formula & space group & method & result \\
\hline
orthorhombic InMgYZn$_2$ & F222, No. 22 & PBEsol & volume of the conventional unit cell (20 atoms) 406.6 Å³ \\
cubic Hf$_6$NiPt & Pm-3, No. 200 & HSE06 & unit-cell volume 155.0 Å³; number of atoms in the cell 8 \\
tetragonal NbSi$_4$W & I4$_1$/amd, No. 141 & PBEsol & unit-cell volume 333.1 Å³; number of formula units Z 4 \\
monoclinic BaLaN$_4$Tc & P2$_1$/m, No. 11 & r²SCAN & cell volume V 259.6 Å³; number of formula units Z 2; volume per atom 18.54 Å³ \\